Calculated properties

With r²SCAN, we obtain for NaAlO2 [P41212] a maximum TSM electromechanical coupling k² of 0.0 %, a maximum e31,f of 0.04 C m⁻² and a maximum piezoelectric energy-harvesting figure of merit (FOM) of 0.03 GPa. With r²SCAN, we obtain for MgPtSn [Pnma] an ε2 at 3 eV excluding the intraband (Drude) term of 15 and an ε2 at 5 eV excluding the intraband (Drude) term of 6.1. With r²SCAN, we obtain for Ni1 Rh1 Ti6 [I4/mmm] an atomic volume of 15.5 Å3/atom. Calculations on Ca2 La1 O6 Ru1 [P-1] (at 300 K) with r²SCAN yield a lattice contribution to the thermal conductivity parallel to a of 2.6 W/mK, a κ_lat (b axis) of 2.4 W/mK and a c-axis lattice thermal conductivity of 2.9 W/mK. With r²SCAN+rVV10, we obtain for Bi3 K3 Sn1 Te8 [R-3m] a closest Sn–Te contact distance of 2.98 Å, a closest Bi–Te contact distance of 3.13 Å and a closest K–Te contact distance of 3.50 Å. With HSE06+D3(BJ), we obtain for ordered MoS0.5SeTe0.5 [R3m] a computed band gap of 0.83 eV. Calculations on Ce1 Cs2 S6 Sc2 [C2/m] with r²SCAN+rVV10 shifted to the HSE06 gap yield a computed absorption onset energy minus bandgap of 0.37 eV, a threshold energy for direct absorption of 10 per micrometer of 3.03 eV, an absorption coefficient at 589 nm from direct transitions of 0.00 per μm and an ideal solar cell efficiency η (thickness L = 0.5 μm, direct absorption) of 7.0 %. Calculations on P6/mmm SrPd5(0001) on P4/nmm Bi2OS2(001) with r²SCAN+rVV10 yield a smallest cross-interface atomic separation of 2.32 Å. Calculations on Bi2 Cl1 Lu1 O4 [P4/mmm] with HSE yield a computed minimum direct band gap of 2.77 eV, a computed E_gap with SO coupling of 2.28 eV and a computed smallest direct gap including spin–orbit coupling (SOC) of 2.57 eV. With r²SCAN, we obtain for Fe1 Hf4 [I4/m] (at 6 GPa) a lowest q = 0 optical phonon frequency ν_opt (minus sign if imaginary) of 40.63 1/cm. With r²SCAN+rVV10, we obtain for FeNb2S4 [P-3m1] an unscreened plasma frequency of 2.32 eV, a √⟨v_F²⟩ of 3.32 ×10⁵ m/s, a bulk resistivity × electron mean free path of 31.6 ×10⁻¹⁶ Ω m², an ωp,min of 0.30 eV, a Drude plasma energy (maximum over directions) of 2.84 eV and a figure of merit ρλ along the optimal transport axis of 21.2 ×10⁻¹⁶ Ω m². With r²SCAN+rVV10, we obtain for Bi1 In3 Te2 [I4/mmm] a closest In–Te contact distance of 3.02 Å and a closest Bi–In contact distance of 3.07 Å. With r²SCAN+U, we obtain for Cr1 K2 Mn2 O6 [C2] a mean Bader charge on potassium atoms of 0.85 e, a mean Bader charge on manganese atoms of 1.88 e, a mean Bader charge on chromium atoms of 1.84 e and a mean Bader charge on oxygen atoms of -1.22 e. With r²SCAN, we obtain for As1 Cu3 Se4 [P-43m] an ε2 at 0.5 eV excluding the intraband (Drude) term of 13, an ε2 at 0.75 eV excluding the intraband (Drude) term of 14, an ε2 at 1 eV excluding the intraband (Drude) term of 8.9, an ε2 at 1.25 eV excluding the intraband (Drude) term of 6.8, an ε2 at 1.5 eV excluding the intraband (Drude) term of 6.8 and an ε2 at 2 eV excluding the intraband (Drude) term of 7.5. Calculations on p-type transport in Ag1 Cu1 In2 S4 [I-42m] with HSE06 + SOC yield a 600 K Seebeck coefficient when doped to 1e+18 carriers per cubic centimeter of 669 μV/K, a 600 K Seebeck coefficient when doped to 1e+19 carriers per cubic centimeter of 471 μV/K, a 600 K Seebeck coefficient when doped to 1e+20 carriers per cubic centimeter of 280 μV/K and a 600 K Seebeck coefficient when doped to 1e+21 carriers per cubic centimeter of 123 μV/K. With HSE, we obtain for Si on Al's site next to Zn on Al's site in wurtzite AlN [P63mc] a binding energy Eb (positive if bound) for EF at the VBM of 0.05 eV, a binding energy Eb (positive if bound) for EF at midgap of 0.65 eV, a binding energy Eb (positive if bound) for EF at the CBM of 0.53 eV and a binding energy Eb (positive if bound) for neutral pair from neutral constituents of 5.35 eV. With r²SCAN+rVV10, we obtain for a-Sn19.2Al7.1W6.2O67.5 (remark: a learned potential made the glass) a Cahill–Pohl κ_min at 300 K of 0.92 W/mK, a high-temperature minimum thermal conductivity (Cahill model) of 1.0 W/mK, a vL of 4.87 km/s and a shear wave velocity of 2.61 km/s. With r²SCAN, we obtain for Ag2 Ba2 La1 O8 Ta1 [P4/mmm] (remark: metallic, and in good metals electrons carry most of the heat) a B/G of 2.16, a longitudinal elastic wave velocity (vl) of 5.11 km/s, a transverse speed of sound of 2.73 km/s, a mean acoustic wave velocity of 3.05 km/s, a Debye temperature of 370 K and a lower limit of lattice thermal conductivity of 0.98 W/mK. With r²SCAN+U, we obtain for Mn(BF4)F [C2/c] a second-order elastic constant C46 of -1.5 GPa. Calculations on ordered W0.5Mo0.5O2 [Cmmm] (at 300 K) with r²SCAN+U yield a median mean free path of heat-carrying phonons of 70 nm, a v_median of heat-carrying phonons of 3.6 km/s and a median relaxation time τ of the heat carriers of 20 ps. Calculations on YTiCu [P4/nmm] with r²SCAN yield an atomic volume of 20.2 Å3/atom. Calculations on Al1 B2 Fe6 [Immm] with r²SCAN yield a N(EF) of 0.50 per eV per atom. With r²SCAN, we obtain for Mn4 Mo1 Nb5 [P4/mmm] a small-sphere absorption in water over the 400–700 nm range of 7.9 μm²/μm³ and a small-sphere absorption in water over the 700–1350 nm range of 2.6 μm²/μm³. Calculations on Se migration by the vacancy mechanism in Bi8Se9 [R-3m] (path: the easiest) with r²SCAN+rVV10 on a learned potential's paths yield a barrier height for migration of 1.24 eV. With r²SCAN, we obtain for Mo1 Ti3 Zn1 [I4mm] a formation energy per atom of -0.14 eV atom⁻¹. Calculations on an aluminum vacancy in Al2 Ga3 P3 S3 [Pmm2] with r²SCAN with HSE06 band edges yield a no-phonon line energy for hole trapping by the defect in charge state -2 of 1.61 eV, a relaxation energy E_rel (hole capture, initial charge -2) of 1.09 eV, a mean phonon energy ħω for hole capture at q = -2 of 10 meV, a Huang–Rhys factor S (lower bound, hole capture, q = -2) of 112.5 and a classical barrier for nonradiative hole capture in charge state -2 of 0.06 eV. With r²SCAN, we obtain for ordered Sc0.5Al0.5N [Pmc21] an ε_inf of 5.37, a lowest zone-center optical phonon frequency of 153 1/cm and a frequency of the highest optical mode at the Γ point (LO–TO splitting included) of 862 1/cm. Calculations on AgAu3Br3I [Cm] with HSE yield a formation energy per atom of -0.26 eV atom⁻¹. With r²SCAN+rVV10, we obtain for Fe1 Ge1 Te3 [R-3] a density of 6.20 g cm⁻³, an energy relative to competing phases of 66 meV atom⁻¹, a cohesive energy (E_coh) of 3.32 eV atom⁻¹ and a density of states at the Fermi energy of 0.51 per eV per atom. With r²SCAN, we obtain for orthorhombic NaBF4 a B/G of 2.03, a longitudinal elastic wave velocity (vl) of 4.29 km/s, a transverse speed of sound of 2.34 km/s, a mean acoustic wave velocity of 2.61 km/s, a Debye temperature of 343 K and a lower limit of lattice thermal conductivity of 0.97 W/mK. Calculations on Ca1 Mn2 N1 P1 [Cmcm] with r²SCAN yield an electron effective mass of 1.10 m0. With r²SCAN, we obtain for Ca1 O5 Te2 [P21/c] a maximum directional lattice thermal conductivity at 300 K from the Boltzmann transport equation with r2SCAN of 1.84 W/mK.